First-principles data

Formula, Space group, Method, Result
NbFeCoZn, F-43m, r2SCAN, mean Bader charge (Nb) 0.91 e; mean Bader charge (Fe) -0.31 e; mean Bader charge (Co) -0.51 e; mean Bader charge (Zn) -0.09 e
trigonal Zr3CNS, "P-3m1, no. 164", r2SCAN, mean Bader charge (Zr) 1.85 e; mean Bader charge (C) -2.12 e; mean Bader charge (N) -1.99 e; mean Bader charge (S) -1.44 e
Ta4AuC3, P63/mmc, r2SCAN, mean Bader charge (Ta) 1.77 e; mean Bader charge (Au) -1.05 e; mean Bader charge (C) -2.02 e
monoclinic niobium vanadium selenide NbVSe4, "P2/m, no. 10", r²SCAN+rVV10, mean Bader charge (Nb) 1.68 e; mean Bader charge (V) 1.37 e; mean Bader charge (Se) -0.76 e
SrScMg4, F-43m, r2SCAN, mean Bader charge (Sr) 1.16 e; mean Bader charge (Sc) 0.83 e
orthorhombic strontium copper nickel fluoride SrCuNi2F8, "Cmmm, no. 65", r²SCAN+U, mean Bader charge (Sr) 1.72 e; mean Bader charge (Cu) 1.46 e; mean Bader charge (Ni) 1.50 e; mean Bader charge (F) -0.77 e
orthorhombic cesium tantalum sulfide CsTaS3, "Pnma, no. 62", r²SCAN+rVV10, mean Bader charge (Cs) 0.84 e; mean Bader charge (Ta) 2.11 e; mean Bader charge (S) -0.98 e
Nd2Ti2O7, P21, r2SCAN, mean Bader charge (Nd) 2.25 e; mean Bader charge (Ti) 2.31 e; mean Bader charge (O) -1.30 e
monoclinic C5H3AgBrNO3S, "C2/c, no. 15", r²SCAN+rVV10, mean Bader charge (Br) -0.03 e
monoclinic intermetallic BaSr3Ag, "P21/m, no. 11", r2SCAN, mean Bader charge (Ba) 0.65 e; mean Bader charge (Sr) 0.56 e; mean Bader charge (Ag) -2.34 e
tetragonal intermetallic Ca2Mg3, "P4/mmm, no. 123", r2SCAN, mean Bader charge (Ca) 1.20 e; mean Bader charge (Mg) -0.80 e
hexagonal zirconium platinum silicide Zr6PtSi2, "P-62m, no. 189", r2SCAN, mean Bader charge (Zr) 1.09 e; mean Bader charge (Pt) -2.55 e; mean Bader charge (Si) -2.00 e
RbSrNpBr6, P-31c, r²SCAN+U, mean Bader charge (Rb) 0.88 e; mean Bader charge (Sr) 1.60 e; mean Bader charge (Np) 2.01 e; mean Bader charge (Br) -0.75 e
monoclinic C14H18Cl2N2S2, "P21/c, no. 14", r²SCAN+rVV10, mean Bader charge (C) 0.10 e; mean Bader charge (H) 0.16 e; mean Bader charge (N) -1.37 e; mean Bader charge (S) 0.01 e; mean Bader charge (Cl) -0.77 e
monoclinic magnesium copper silicide Mg2Cu2Si, "C2/c, no. 15", r2SCAN, mean Bader charge (Mg) 1.59 e; mean Bader charge (Cu) -1.04 e; mean Bader charge (Si) -1.09 e
monoclinic Tl2BrF3, "C2/m, no. 12", r²SCAN+rVV10, mean Bader charge (Tl) 1.29 e; mean Bader charge (Br) -0.41 e; mean Bader charge (F) -0.73 e
K2Fe(SO4)F3, Pbcn, r²SCAN+U, mean Bader charge (K) 0.91 e; mean Bader charge (Fe) 2.10 e; mean Bader charge (S) 4.07 e; mean Bader charge (O) -1.42 e; mean Bader charge (F) -0.77 e
tetragonal Bi3O2S3, "I4/mmm, no. 139", r²SCAN+rVV10, mean Bader charge (Bi) 1.66 e; mean Bader charge (O) -1.23 e; mean Bader charge (S) -0.84 e
hexagonal Ca3Mn(SO4)2(OH)6·3H2O, "P63/mmc, no. 194", r²SCAN+U, mean Bader charge (Ca) 1.68 e; mean Bader charge (Mn) 2.05 e; mean Bader charge (H) 0.62 e; mean Bader charge (S) 4.11 e; mean Bader charge (O) -1.34 e
cubic intermetallic CoPtZnGa, "F-43m, no. 216", r2SCAN, mean Bader charge (Co) 0.14 e; mean Bader charge (Pt) -1.22 e; mean Bader charge (Zn) 0.49 e; mean Bader charge (Ga) 0.59 e
monoclinic strontium protactinium scandium arsenide Sr2PaScAs4, "P2/m, no. 10", r²SCAN+rVV10, mean Bader charge (Sr) 1.41 e; mean Bader charge (Pa) 1.92 e; mean Bader charge (Sc) 1.71 e; mean Bader charge (As) -1.61 e
orthorhombic indium tantalum fluoride InTa2F11, "Ibam, no. 72", r2SCAN, mean Bader charge (In) 1.02 e; mean Bader charge (Ta) 3.28 e; mean Bader charge (F) -0.69 e
monoclinic silver palladium rhodium oxide Ag2Pd2RhO6, "C2/m, no. 12", r2SCAN, mean Bader charge (Ag) 0.59 e; mean Bader charge (Pd) 1.35 e; mean Bader charge (Rh) 1.41 e; mean Bader charge (O) -0.88 e
orthorhombic intermetallic YCoAl4, "Pmma, no. 51", r2SCAN, mean Bader charge (Y) 1.51 e; mean Bader charge (Co) -4.47 e; mean Bader charge (Al) 0.74 e